Computed values

Formula, Symmetry, Method, DOS at EF [per eV per atom]
LaMn9Si4, I4/mcm, r²SCAN, 0.66